| crystal | space group | case | method | initial state part of the shift [eV] |
|---|---|---|---|---|
| Au3La3Sb4 | I-43d | lanthanum 3d core state, reference: fcc lanthanum, in space group 225 | r²SCAN | -0.32 |